Simulation summary

GLLB-SC gives hexagonal AgHF2 (space group P6_3/mmc) (+2.4% equibiaxial strain in (0001), other strain components zero) (remark: doubtful: the differences between the cells may be largely numerical noise or rounding) an average electron effective mass of 0.69 m_e.